According to DFT (PBE), Sm2Cr17C3 (R-3m) has a unit cell volume (hexagonal axes) of 838.9 Å³ and a number of formula units Z of 3.

According to DFT (PBE), SrCO3 (Pmmn) has a volume of the unit cell (Z = 2) of 151.1 Å³.

At the N12 level, Ba2SrB2O6 (C2/m) shows a volume of the unit cell of 317.4 Å³ and a number of formula units Z of 2.

According to DFT (PBEsol), MgY2S3 (I4/mmm) has a unit cell volume of 235.0 Å³, a number of atoms in the cell of 12 and a volume per atom of 19.58 Å³.

At the hybrid DFT (HSE06) level, Cr5O12 (R-3c) shows a cell volume V (hexagonal axes, Z = 6) of 1532 Å³ and a volume per atom of 15.02 Å³.

At the DFT (r2SCAN) level, Tl4RhNb3O14 (R-3m) shows a volume of the unit cell (hexagonal axes, Z = 3) of 862.6 Å³.

According to DFT (r2SCAN), hexagonal HfB2 has a unit cell volume of 29.65 Å³ and a number of formula units Z of 1.

At the r²SCAN+D3(BJ)+SOC level, Bi2Sb2S3Se3 (Pmc2_1) shows a volume of the conventional unit cell of 531.4 Å³, a number of formula units Z of 2 and a volume per atom of 26.57 Å³.

At the rev-vdW-DF2 level, α-quartz GeO2 (P3_121) shows a cell volume V (Z = 3) of 122.6 Å³.

At the HSE06+D3(BJ) level, WTiSe3Te (P3m1) shows a cell volume of 246.5 Å³, a number of formula units Z of 2 and a volume per atom of 20.54 Å³.

According to DFT-LDA, ScPbPI2 (P-6m2) has a volume of the unit cell of 182.2 Å³ and a number of atoms in the cell of 5.

According to DFT (r2SCAN), Hf3Cu4Ge2 (P-62m) has a unit cell volume of 138.1 Å³ and a number of atoms in the cell of 9.